Calculated properties

* ordered Sc0.5Al0.5N (space group R-3m): DFT (LDA) (remark: doubtful: it includes the strain energy of another functional's geometry) energy relative to the R-3m order with 25% unlike pairs 0.334 meV/atom